## LaPt2B (P6_222)
DFT-r2SCAN results
isochoric heat capacity (50 K): 42.0 J/(mol K)
isochoric heat capacity (100 K): 64.8 J/(mol K)
isochoric heat capacity (200 K): 80.8 J/(mol K)
isochoric heat capacity (298 K): 88.8 J/(mol K)
isochoric heat capacity (600 K): 96.4 J/(mol K)
isochoric heat capacity (1000 K): 98.4 J/(mol K)

## HfTiZnIn (P4mm)
DFT-r2SCAN results
cohesive energy: 3.96 eV/atom
states at Fermi level: 0.49 per eV per atom
unenhanced Sommerfeld coefficient: 4.68 mJ/(mol K²)
density: 9.13 g/cm³
formation energy with spin-orbit coupling: -0.233 eV/atom

## Ga2MoO4(SeO3)2 (Pnma)
DFT-r2SCAN results
isochoric heat capacity (50 K): 45 J/(mol K)
isochoric heat capacity (100 K): 117 J/(mol K)
isochoric heat capacity (200 K): 218 J/(mol K)
isochoric heat capacity (298 K): 274 J/(mol K)
isochoric heat capacity (600 K): 340 J/(mol K)
isochoric heat capacity (1000 K): 362 J/(mol K)

## FeIr2 (P-3m1)
PBEsol+DMFT results
electronic heat capacity coefficient γ: 27.681 mJ/(mol K²)

## K3VO(CO3)(O2)2 (Cm)
DFT-r2SCAN results
vibrational entropy (50 K): 32 J/(mol K)
vibrational entropy (100 K): 100 J/(mol K)
vibrational entropy (200 K): 214 J/(mol K)
vibrational entropy (298 K): 302 J/(mol K)
vibrational entropy (600 K): 485 J/(mol K)
vibrational entropy (1000 K): 638 J/(mol K)

## AcGaN (R-3m)
r²SCAN, harmonic results
ratio of the lowest phonon gap's upper edge to its lower (1 if there is no gap) by r2SCAN: 1.37
zero-point energy by r2SCAN: 39.5 meV per atom
vibrational entropy at 298 K by r2SCAN: 92.7 J/(mol K)

## ZnSc2Se4 (Fd-3m)
r²SCAN, harmonic, at constant volume results
harmonic heat capacity at 298 K by r2SCAN: 165.2 J/(mol K)

## Cd2HgZnTe4 (P-4m2)
PET-OMAD-S (machine-learned potential) results
lowest optical phonon at the zone centre (negative if imaginary): 22.54 cm⁻¹
mean linear thermal expansion coefficient at 300 K: 5.019 10⁻⁶/K
mean Grüneisen parameter at 300 K: 0.514
heat capacity at constant pressure at 300 K: 195.04 J/(mol K)
entropy at 298.15 K: 380.88 J/(mol K)

## SrNiGe2 (Cmcm)
DFT-r2SCAN results
vibrational entropy (50 K): 14.0 J/(mol K)
vibrational entropy (100 K): 50.0 J/(mol K)
vibrational entropy (200 K): 106.4 J/(mol K)
vibrational entropy (298 K): 143.6 J/(mol K)
vibrational entropy (600 K): 211.6 J/(mol K)
vibrational entropy (1000 K): 262.0 J/(mol K)

## Pd2SnAs (P21/c)
DFT-r2SCAN results
energy above hull: 47 meV/atom
cohesive energy: 3.99 eV/atom
states at Fermi level: 0.39 per eV per atom
unenhanced Sommerfeld coefficient: 3.72 mJ/(mol K²)
density: 9.17 g/cm³
formation energy with spin-orbit coupling: -0.403 eV/atom

## IrNiCu (I4mm)
PBEsol+DMFT results
electronic heat capacity coefficient γ: 11.622 mJ/(mol K²)

## SrCuSeF (P4/nmm)
PET-OMAD-S (machine-learned potential) results
lowest optical phonon at the zone centre (negative if imaginary): 52.00 cm⁻¹
mean linear thermal expansion coefficient at 300 K: 23.36 10⁻⁶/K
mean Grüneisen parameter at 300 K: 1.974
heat capacity at constant pressure at 300 K: 98.48 J/(mol K)
entropy at 298.15 K: 146.40 J/(mol K)

## VTeSe (C2/m)
r²SCAN+rVV10 results
energy above hull: 76 meV/atom
cohesive energy: 4.06 eV/atom
states at Fermi level: 0.39 per eV per atom
unenhanced Sommerfeld coefficient: 2.76 mJ/(mol K²)
density: 6.01 g/cm³
formation energy with spin-orbit coupling: -0.676 eV/atom

## Hf4CN3 (Pmmm)
DFT-PBEsol results
lowest optical phonon at the zone centre (negative if imaginary): 112.0 cm⁻¹
mean linear thermal expansion coefficient at 300 K: 5.817 10⁻⁶/K
mean Grüneisen parameter at 300 K: 1.753
heat capacity at constant pressure at 300 K: 157.76 J/(mol K)
entropy at 298.15 K: 169.76 J/(mol K)

## rutile vanadium dioxide (VO2), +1.5% shear strain between [001] and [100]
PBEsol+DMFT results
electronic heat capacity coefficient γ: 20.502 mJ/(mol K²)

## ScCo2B2C (I4/mmm)
DFT-r2SCAN results
energy above hull: 52 meV/atom
cohesive energy: 6.00 eV/atom
states at Fermi level: 0.34 per eV per atom
unenhanced Sommerfeld coefficient: 4.86 mJ/(mol K²)
density: 5.46 g/cm³

## Sc4IrAl12 (Im-3m)
DFT-r2SCAN results
energy above hull: 58 meV/atom
cohesive energy: 4.45 eV/atom
states at Fermi level: 0.31 per eV per atom
unenhanced Sommerfeld coefficient: 12.4 mJ/(mol K²)
density: 3.94 g/cm³
formation energy with spin-orbit coupling: -0.543 eV/atom

## Na3ScF7 (Cm)
DFT-r2SCAN results
energy above hull: 55 meV/atom
cohesive energy: 4.37 eV/atom
states at Fermi level: 0.10 per eV per atom
unenhanced Sommerfeld coefficient: 2.4 mJ/(mol K²)
density: 2.92 g/cm³

## Co6Al (R-3)
PBEsol+DMFT results
electronic heat capacity coefficient γ: 231.28 mJ/(mol K²)

## Fe3Ge (Pm-3m)
PBEsol+DMFT results
electronic heat capacity coefficient γ: 114.04 mJ/(mol K²)

## BaNi (P6_3/mmc), on the lattice of BaPt
PBEsol+DMFT results
electronic heat capacity coefficient γ: 1.610 mJ/(mol K²)

## W2NiB2 (Immm)
DFT-r2SCAN results
energy above hull: 0.0 meV/atom
cohesive energy: 7.05 eV/atom
states at Fermi level: 0.29 per eV per atom
unenhanced Sommerfeld coefficient: 3.50 mJ/(mol K²)
density: 14.54 g/cm³
formation energy with spin-orbit coupling: -0.444 eV/atom

## low-temperature libethenite (copper hydroxyphosphate) (Cu2(PO4)(OH))
DFT-r2SCAN results
isochoric heat capacity (50 K): 25.2 J/(mol K)
isochoric heat capacity (100 K): 61.2 J/(mol K)
isochoric heat capacity (200 K): 112.5 J/(mol K)
isochoric heat capacity (298 K): 144.9 J/(mol K)
isochoric heat capacity (600 K): 189.9 J/(mol K)
isochoric heat capacity (1000 K): 207.0 J/(mol K)

## Pr2CBr (P6_3/mmc)
DFT-r2SCAN results
energy above hull: 0.0 meV/atom
states at Fermi level: 0.40 per eV per atom
unenhanced Sommerfeld coefficient: 3.72 mJ/(mol K²)
density: 6.45 g/cm³

## CuAgSn4 (C2/c)
DFT-r2SCAN results
energy above hull: 165 meV/atom
cohesive energy: 3.14 eV/atom
states at Fermi level: 0.39 per eV per atom
unenhanced Sommerfeld coefficient: 5.52 mJ/(mol K²)
density: 7.51 g/cm³
formation energy with spin-orbit coupling: 0.169 eV/atom

## Co7Pt6 (R-3m)
PBEsol+DMFT results
electronic heat capacity coefficient γ: 282.8 mJ/(mol K²)

## BaMg2V2O8 (I4_1/acd)
DFT-r2SCAN results
vibrational entropy (50 K): 14 J/(mol K)
vibrational entropy (100 K): 56 J/(mol K)
vibrational entropy (200 K): 153 J/(mol K)
vibrational entropy (298 K): 239 J/(mol K)
vibrational entropy (600 K): 429 J/(mol K)
vibrational entropy (1000 K): 584 J/(mol K)

## LaIrGe3 (I4mm)
PET-MAD, by thermodynamic integration results
melting point by a universal potential: 1624 K
heat of fusion by a universal potential: 155.0 kJ/mol
change of volume on melting by a universal potential: 9.2 %

## Ag4MnGe2S7 (Cc)
DFT-r2SCAN results
isochoric heat capacity (50 K): 123 J/(mol K)
isochoric heat capacity (100 K): 207 J/(mol K)
isochoric heat capacity (200 K): 291 J/(mol K)
isochoric heat capacity (298 K): 321 J/(mol K)
isochoric heat capacity (600 K): 342 J/(mol K)
isochoric heat capacity (1000 K): 346 J/(mol K)

## NiRh3Pt (C2/m)
DFT-r2SCAN results
energy above hull: 41 meV/atom
cohesive energy: 5.34 eV/atom
states at Fermi level: 1.32 per eV per atom
unenhanced Sommerfeld coefficient: 15.55 mJ/(mol K²)
density: 13.79 g/cm³
formation energy with spin-orbit coupling: -0.013 eV/atom

## Cd4AsPI2 (I-42m)
r²SCAN+rVV10, harmonic, at constant volume results
harmonic heat capacity at 298 K by r2SCAN: 191.2 J/(mol K)

## TiCoSi (Pnma)
PBEsol+DMFT results
electronic heat capacity coefficient γ: 7.374 mJ/(mol K²)